BaMg6Tl2 [P4/mmm] by r2SCAN => Fermi-level density of states 0.40 per eV per atom
Ni2Ga [P63/mmc] by PBEsol+DMFT at 600 K with a fixed double counting, paramagnetic => band gap of the paramagnetic state from DMFT 0.0 eV, m*/m_band (DMFT) 1.42, Sommerfeld constant per formula unit calculated within DMFT 3.6 mJ/(mol K²), largest DMFT instantaneous on-site magnetic moment (z component) 1.01 μB, largest long-time local moment (z component, paramagnetic DMFT) 0.10 μB